Compound, Space group, System, Functional, Remark, Result
strontium yttrium niobate, "C2/m, monoclinic", -, vdW-DF-cx, doubtful, hole mass (harmonic mean over directions) 2.391 m_e
ErUC2, "R-3m, rhombohedral", -, DFT-r2SCAN, -, shear modulus 84 GPa; Young's modulus 213 GPa
Mg4AuSn, "R-3m, rhombohedral", -, DFT-r2SCAN, -, plasma frequency 5.10 eV; rms Fermi velocity 7.96 ×10⁵ m/s; resistivity times mean free path 16.5 ×10⁻¹⁶ Ω m²; lowest plasma frequency 5.05 eV; highest plasma frequency 5.20 eV; resistivity times mean free path along best axis 15.8 ×10⁻¹⁶ Ω m²
RbCu4S3, P4/mmm, -, DFT-r2SCAN, doubtful, resistivity at 300 K 85.3 μΩ cm
LaIrSn2, "Cmcm, orthorhombic", -, DFT-r2SCAN, -, interband ε2 (3 eV) 11; interband ε2 (5 eV) 8.9
Mn5Pd4Au, "P4/mmm, tetragonal", -, DFT-r2SCAN, -, elastic constant (C11) 209 GPa; elastic constant (C12) 67.7 GPa; elastic constant (C13) 121 GPa; elastic constant (C33) 205 GPa; elastic constant (C44) 94.9 GPa; elastic constant (C66) 53.4 GPa
In7RhGeO8, "F-43m, cubic", at T = 300 K, DFT-r2SCAN, -, frequency below which heat is carried (50%) 42 cm-1; frequency below which heat is carried (90%) 116 cm-1
CaCdSn2Se4, P2/m, "Sb on Sn's site, site 1g at 0.5 0 0.5, in the growth that favours it most", r²SCAN+rVV10 with HSE06 band edges, -, formation energy with Fermi level in mid gap 0.23 eV
Ba2CuTe2F2, "P-4m2, tetragonal", -, r²SCAN+rVV10, -, reflectance (450 nm) 18 %; reflectance (550 nm) 12 %; reflectance (633 nm) 16 %; reflectance (650 nm) 15 %
BeAlAsTe, P3m1, -, DFT-r2SCAN, -, energy of formation -0.52 eV per atom
LuN(100) (Fm-3m)/ZnGeN2(010) (Pna21) junction, -, -, r²SCAN+rVV10 with HSE06 band edges, -, valence offset (film less substrate) 1.42 eV; conduction offset (film less substrate) -0.78 eV
HfZrW4, F-43m, -, DFT-PBEsol, -, density of states within about 0.2 eV of the Fermi level 0.431 states/eV per atom